When Nb4Co3Ir (space group I4/mmm) (-4.5% uniaxial strain along [110]) is calculated with DFT-PBEsol, the min. optical phonon freq. at Γ (imag. as negative) is 49.57 cm-1.
When the hafnium zinc phosphide Hf<sub>4</sub>ZnP (space group I422, no. 97) is calculated with DFT-r2SCAN, the Zn NQCC (absolute value) is 23.7 MHz, the highest Zn NQR frequency is 7.11 MHz, the V<sub>zz</sub>(P) is 2.56 ×10²¹ V/m² and the electric field gradient asymmetry η at the phosphorus nucleus is 0.00.